First-principles data

Compound, Symmetry, Functional, Incompressibility K [GPa]
NdGa, Cmcm, DFT (r2SCAN), 59.7
LiAlMo2O8, P-1, DFT (r2SCAN), 60.5
AgMo(SO4)2, C2/m, r2SCAN+U, 31.1
Ca2CdAs2, Cmc21, r2SCAN+rVV10, 45.2
Nd4PdO7, P-1, DFT (r2SCAN), 135
Ca3Ga3Ge3O14, P321, DFT (r2SCAN), 112
Y3NbO7, P-1, DFT (r2SCAN), 160
Ba3IrAu, P2_1/m, DFT (r2SCAN), 19.2
BiGaZrO5, C2/c, DFT (r2SCAN), 107
CaCoAgGe, P4/nmm, DFT (r2SCAN), 55.8